[HSE06 with spin-orbit coupling] cubic Cs₂Pb₂O₃ (I2₁3): Rashba parameter at the valence band maximum (HSE06) = 0.06 eV Å, overall proportion of CBM spin polarization along one axis from HSE06 = 33 %, direct–fundamental bandgap difference ΔEg in HSE06 with SOC = 0.00 eV, overall uniaxial spin fraction at the valence band maximum in HSE06 = 33 %, HSE06 VBM valley splitting = 0.000 meV